* AuV [P4/mmm]: r2SCAN+SOC cell volume V (Z = 1) 30.14 Å³
* zircon-type VGdO4: revPBE cell volume V 345.1 Å³, number of atoms in the cell 24
* ZnCaRb2F6 [P4/mmm]: DFT (LDA) cell volume V 148.2 Å³, number of atoms in the cell 10
* GaMg2CaN3 [R3m]: DFT-r2SCAN cell volume V (hexagonal axes) 264.0 Å³, number of formula units Z 3
* RhCoMgCa2 [C2/c]: DFT-r2SCAN (remark: doubtful) cell volume V (Z = 4) 431.2 Å³
* SnBaO2 [Pmmn]: MACE-MPA-0 (machine-learned potential) cell volume V 203.7 Å³, number of formula units Z 2
* VFe2As3O12 [Cmm2]: PBE+U cell volume V 367.9 Å³, number of formula units Z 2
* Y2ScAg [P4/mmm]: r2SCAN+rVV10 cell volume V 105.0 Å³, number of formula units Z 1
* ScLaSb [P4/nmm]: DFT-HSE06 cell volume V (6 atoms) 170.7 Å³
* NiFe5 [P4/mmm]: DFT-PBEsol (remark: not the ground state) cell volume V 65.99 Å³, number of atoms in the cell 6, volume per atom 11.00 Å³
* CuGaS2 [P3m1]: DFT-PBEsol cell volume V (4 atoms) 74.05 Å³
* PdTi6Sb [Pm-3]: DFT-HSE06 cell volume V 133.3 Å³, number of atoms in the cell 8
* cubic Laves phase Al2Ca: DFT-PBE cell volume V 517.2 Å³, number of atoms in the cell 24
* wurtzite AlAs [P6_3mc]: DFT-r2SCAN cell volume V 91.48 Å³, number of atoms in the cell 4, volume per atom 22.87 Å³
* Al8Ni4Zr [I4/mmm]: DFT-r2SCAN cell volume V (26 atoms) 357.0 Å³
* SnPbS3 [Pnma]: DFT-PBE cell volume V 504.6 Å³, number of atoms in the cell 20
* cubic perovskite PbBaO3: SevenNet-0 (machine-learned potential) cell volume V (Z = 1) 82.81 Å³
* Hf2Zr3S10 [I4/mmm]: PET-OMAD-S (machine-learned potential) cell volume V (30 atoms) 584.6 Å³, volume per atom 19.49 Å³
* CdTa2O6 [P-31m]: DFT-HSE06 cell volume V (Z = 1) 115.7 Å³
* GaBF4 [I-42m]: PET-MAD-S 1.6 (machine-learned potential) cell volume V 176.5 Å³, number of formula units Z 2, volume per atom 14.71 Å³
* Zr4C2PSe [P-6m2]: DFT-r2SCAN cell volume V (8 atoms) 129.3 Å³
* BAlP2 [R3m]: MACE-MPA-0 (machine-learned potential) cell volume V (hexagonal axes) 192.7 Å³, number of atoms in the cell 12
* Ca3Ni2Ga3 [Cmcm]: DFT-r2SCAN cell volume V (Z = 4) 659.2 Å³
* ordered Sn0.5Si0.5O2 [C2]: MACE-MPA-0 (machine-learned potential) cell volume V (24 atoms) 470.5 Å³
* Ag2Nb [P6/mmm]: DFT-r2SCAN cell volume V 51.41 Å³, number of atoms in the cell 3
* HfRhNiZn [I-4m2]: DFT-PBEsol cell volume V 114.2 Å³, number of formula units Z 2
* (H3O)Mn(HSO4)(O2)(SO4)·4H2O [P-1]: r2SCAN+U+rVV10 cell volume V 560.4 Å³, number of formula units Z 2, volume per atom 9.340 Å³
* In3Ir4Ti [I4/mmm]: DFT-PBEsol cell volume V 255.7 Å³, number of atoms in the cell 16
* La2Ag3In [Cm]: DFT-r2SCAN cell volume V 303.9 Å³, number of formula units Z 2, volume per atom 25.32 Å³
* FePt [P-6m2]: PET-OMat-S (machine-learned potential) cell volume V 28.05 Å³, number of atoms in the cell 2
* AgFe(SO4)2 [C2/m]: DFT-r2SCAN cell volume V (24 atoms) 306.0 Å³, volume per atom 12.75 Å³
* Bi2CuNi [P-3m1]: DFT-r2SCAN cell volume V 81.21 Å³, number of atoms in the cell 4, volume per atom 20.30 Å³